First-principles data

compound, space group, functional, remark, total spin moment [μB per formula unit]
monoclinic SmAl4C3N, P2_1/m, r²SCAN, 4f moments left out, 0.00
monoclinic Th2ZrO6, Cm, HSE, -, 0.00